Computed values

When TaB2 on AlGaN2(0001) is calculated with DFT-r2SCAN, the interface energy E_int is -0.07 J/m^2.